DFT results

amorphous Si47Te27Se26 was studied in r2SCAN+rVV10 (remark: a learned potential made the glass), where its material density equals 3.73 g/cm^3.